First-principles data

r2SCAN+U run on CaV3O8 [P2_1/m, No. 11] finished: volume of the unit cell = 346.1 Å³, number of formula units Z = 2
r2SCANh run on Rb4NaLu3Ta2O12 [C2, No. 5] finished: unit cell volume (Z = 2) = 732.6 Å³
HSE06+D3 run on VCl3 [P-31m, No. 162] finished: volume of the unit cell (Z = 2) = 189.5 Å³, volume per atom = 23.68 Å³
r2SCAN run on RuOs2O6 [Pnnm, No. 58] finished: volume of the unit cell = 191.2 Å³, number of atoms in the cell = 18
PBEsol run on Mg2PbBe2Te5 [R3m, No. 160] finished: unit-cell volume (hexagonal axes) = 908.4 Å³, number of formula units Z = 3
PBE run on PbFCl-type CaFBr [P4/nmm, No. 129] (remark: doubtful: it relaxed to a cell whose proportions differ from the given one's by over 8%) finished: unit cell volume = 134.7 Å³, number of atoms in the cell = 6, volume per atom = 22.46 Å³
HSE06 run on VB [Pnma] finished: unit-cell volume = 70.66 Å³, number of atoms in the cell = 8
r2SCAN run on ordered Sn0.75Ge0.75Si1.5N4 [P1, No. 1] finished: volume of the conventional unit cell = 343.8 Å³, number of atoms in the cell = 28
PET-OMat-S (machine-learned potential) run on Cs2SnBrCl5 [I4mm, No. 107] finished: cell volume V = 639.8 Å³, number of formula units Z = 2
r2SCAN run on Na2CaPt [Cmcm, No. 63] finished: cell volume V (16 atoms) = 481.1 Å³
BEEF-vdW run on In5GaP4Sb2 [Pmm2, No. 25] finished: volume of the conventional unit cell (Z = 1) = 347.2 Å³
r2SCAN run on alpha-Zn2SiO4 finished: conventional cell volume (hexagonal axes) = 1564 Å³, number of atoms in the cell = 126, volume per atom = 12.41 Å³
PBEsol run on La2AlGaO6 [P4/mmm, No. 123] finished: unit cell volume = 111.6 Å³, number of formula units Z = 1
SevenNet-l3i5 (machine-learned potential) run on PdCu6Ge [P-6m2, No. 187] finished: unit cell volume = 102.7 Å³, number of atoms in the cell = 8
r2SCAN+rVV10 run on Ca4Au3Bi [Pmm2, No. 25] finished: conventional cell volume = 213.0 Å³, number of formula units Z = 1
r2SCAN run on Ca3Rh4Al12 [P6_3/mmc, No. 194] finished: unit cell volume = 640.3 Å³, number of formula units Z = 2